First-principles data

SiY₂Zn₃ (space group P3m1, #156) by DFT-PBEsol => resistivity of a square wire of width 8 nm at 300 K 47.0 micro-ohm cm
Rh4AgIn24Sn4 (space group P4/m), wavelength: 633, thickness: 10 by r2SCAN, from the optical spectrum => conduction-electron plasma energy 3.44 eV
RbSe₂Sm (space group R-3m, #166) by DFT-r2SCAN => hole deformation potential Ξh 2.5 eV, μh (AMSET, 300 K, second-best axis) 23 cm² V⁻¹ s⁻¹, σ (p = 10¹⁹ cm⁻³, 300 K, AMSET) 53 S/cm
C₄CuN₃ (space group P2₁, #4) by r2SCAN+D4 (remark: without LO-TO splitting) => highest-frequency Γ mode without LO–TO splitting 2280 cm⁻¹
Ba₃FeO₅Sr (space group Cmcm, #63) by r2SCAN+U => theoretical electronic band gap 1.4 eV
OSSi (space group I2₁2₁2₁, #24) by DFT-r2SCAN => theoretical minimum direct band gap 4.14 eV
Ba3CeNiO6 (space group R-3c), compare: mixture by DFT-PBEsol => V_PBEsol 15.76 Å^3/atom, formation energy calculated with the PBEsol functional -2.566 eV/atom, largest magnetic moment on any atom in GGA-PBEsol 1.45 μB
GeY (space group Pnma, #62) by DFT-PBE => V/N 23 Å^3/atom
B₂SiTcW₄ (space group I4/mcm, #140) by DFT-r2SCAN => mass per unit volume 14.79 g/cm³, ΔE vs. competing phases 59 meV atom⁻¹, cohesive energy (E_coh) 7.17 eV/atom, electronic density of states at the Fermi level N(EF) 0.60 per eV per atom
FeMnO₃ (space group Cc, #9) by r2SCAN+U => formation energy -1.8 eV/atom
Be₂GdLaO₅ (space group P-1, #2) by DFT-r2SCAN => mass per unit volume 6.62 g/cm³, ΔE vs. competing phases 45 meV atom⁻¹, cohesive energy (E_coh) 6.64 eV/atom
A15 SiTa₃ (space group Pm-3n, #223) by DFT-PBEsol => Poisson's ratio (Voigt–Reuss–Hill average) 0.325, longitudinal wave speed cL in a polycrystal 4.726 km s⁻¹, S-wave velocity of the polycrystalline material 2.408 km s⁻¹, ΘD (elastic) 316.6 K
NaLi3N4 (space group Pmmm) by DFT-r2SCAN => magnetic moment 0.0 Bohr magnetons per atom
LiF (space group Fm-3m), +1% uniaxial strain along [001] by DFT-PBEsol => lowest optical phonon frequency at Γ (imaginary shown as negative) 284.7 cm⁻¹, lattice thermal conductivity (κxx + κyy + κzz)/3 at 300 K 13.14 W/(m·K), basal-plane (⊥ c) lattice thermal conductivity at T = 300 K 13.44 W/(m·K), phonon thermal conductivity along the c-axis at 300 K 12.54 W/(m·K), isotopically pure lattice thermal conductivity κ_pure at 300 K, averaged over x, y and z 13.22 W/(m·K); vs lab value: unstrained LiF (Fm-3m): thermal conductivity = 0.103 W/(cm K) (single crystal), thermal conductivity = 0.113 W/(cm K) (single crystal, at 273 or 293 K), thermal conductivity = 11 W/(m K)
BiNiO₆Re (space group P-1, #2) by r2SCAN+U => V/N 15 Å^3/atom
F₆Mn₂Pd (space group P-31m, #162) by r2SCAN+U => mass per unit volume 4.65 g/cm³, ΔE vs. competing phases 43 meV atom⁻¹